triclinic CoMn4Cr3F20 (space group P-1) was studied in r2SCAN+U, where its magnetic moment per formula unit equals 25.00 μB.
Within DFT-r2SCAN, monoclinic AuBO2 (space group P21) is found to have a magnetic moment per formula unit of 0.00 μB.
tetragonal SrPd2Pb2 (space group P4/nmm) was studied in DFT-r2SCAN, where its magnetic moment per formula unit equals 0.00 μB.
Within r2SCAN+rVV10, Cu2NiGeO5 (space group C2/m) is found to have a magnetic moment per formula unit of 4.00 μB.
orthorhombic PO2Cl (space group Pna21) was studied in DFT-HSE06, where its magnetic moment per formula unit equals 0.00 μB.
triclinic BiZrO3F (space group P-1) was studied in r2SCAN+rVV10, where its magnetic moment per formula unit equals 0.00 μB.
Within DFT-r2SCAN, tetragonal TiTaH4 (space group P4/mmm) is found to have a magnetic moment per formula unit of 0.00 μB.
Within r2SCAN+rVV10, orthorhombic La4BiO4I (space group Cmmm) is found to have a magnetic moment per formula unit of 0.00 μB.
Within DFT-HSE06, tetragonal Mn2IrRh2PtAl2 (space group P-4m2) (remark: another spin order may be lower) is found to have a magnetic moment per formula unit of 9.41 μB.
rhombohedral Ce2SBr2 (space group R-3m) was studied in r2SCAN+rVV10, where its magnetic moment per formula unit equals 0.00 μB.
C15 ZrMo2 (space group Fd-3m) was studied in optB86b-vdW, where its magnetic moment per formula unit equals 0.00 μB.
triclinic SbNF8 (space group P1) was studied in r2SCAN+D4, where its magnetic moment per formula unit equals 0.00 μB.